First-principles data

Task: estimate the HSE06 hybrid DFT result for Cd(NO3)(OH)·H2O (Pbca).
Answer: calculated VBM–CBM gap 5.21 eV

Q: What does r2SCAN meta-GGA give for hexagonal Se$_{2}$TeZr$_{3}$ (P$\bar{6}$2m)?
A: The bulk modulus is 116 GPa.

Task: estimate the r²SCAN+rVV10 result for tetragonal BaFMnSb (P4/nmm).
Answer: main component V$_{zz}$ of the EFG tensor at Ba 3.67 ×10²¹ V/m², η$_{Q}$(Ba) 0.00, absolute value of the nuclear quadrupole coupling constant of barium 20.9 MHz, highest NQR transition frequency for Ba 10.5 MHz, main component V$_{zz}$ of the EFG tensor at Mn 1.12 ×10²¹ V/m² and η$_{Q}$(Mn) 0.00

Q: What does r2SCAN meta-GGA give for monoclinic F$_{8}$Ga$_{3}$ (Cc)?
A: The optical dielectric constant calculated with r2SCAN is 5.56.

Task: estimate the r2SCAN meta-GGA result for tetragonal SnTiZn$_{2}$ (P4/mmm).
Answer: calculated VBM–CBM gap 0.00 eV

Task: estimate the HSE06 hybrid DFT result for the sulfur self-interstitial in tetragonal MgS$_{4}$Zn$_{3}$ (I$\bar{4}$2m).
Answer: (2+/+) level relative to the valence band maximum 0.42 eV, (2+/+) level's depth below the conduction band minimum 3.19 eV, (+/0) level relative to the valence band maximum 0.46 eV, donor ionization energy (+/0) 3.16 eV, (0/2-) level relative to the valence band maximum 3.38 eV and (0/2-) level's depth below the conduction band minimum 0.24 eV

Q: What does r²SCAN + SOC give for Cu3TaTe4 (P-43m) (remark: The undoped crystal's own electrons and holes change the coefficient by 10 μV/K or more up to 10¹⁸ per cm³ at 900 K, and the second set's often at heavier doping and lower temperature too. Those values hang on the gap, and on giving electrons and holes the same relaxation time. r2SCAN usually makes a gap too narrow. HSE06 gives these bands a gap of 1.58 eV)?
A: The S$_{undoped}$(600 K) with DOS scattering is 867 μV K⁻¹ and the S$_{undoped}$(900 K) with DOS scattering is 561 μV K⁻¹.

Task: estimate the r²SCAN+rVV10 result for orthorhombic HoTe$_{3}$ (Cmcm).
Answer: volume-specific absorption cross-section σ$_{abs}$/V of a small sphere in H₂O (400–700 nm) 23 μm²/μm³ and volume-specific absorption cross-section σ$_{abs}$/V of a small sphere in H₂O (700–1350 nm) 1.9 μm²/μm³